Q: What does r²SCAN+rVV10 give for NbV3Fe4Sb4 [P-43m] (remark: doubtful: it includes the strain energy of another functional's geometry)?
A: The E_mix (ref. NbFeSb and VFeSb, both F-43m) is 12.86 meV atom⁻¹.